First-principles data

Q: What does PBE give for tetragonal PdRb$_{2}$Br$_{4}$ in P4/mmm?
A: The unit-cell volume (7 atoms) is 278.1 Å³.

Task: estimate the MACE-MPA-0 (machine-learned potential) result for trigonal V$_{2}$NbTa$_{3}$N$_{6}$ in P3.
Answer: unit-cell volume (12 atoms) 128.9 Å³

Task: estimate the SevenNet-0 (machine-learned potential) result for antiperovskite ZnNi$_{3}$C.
Answer: unit-cell volume 53.30 Å³ and number of formula units Z 1

Q: What does LDA give for monoclinic Al$_{2}$Ga$_{2}$InYN$_{6}$ in C2?
A: The unit-cell volume is 296.8 Å³ and the number of formula units Z is 2.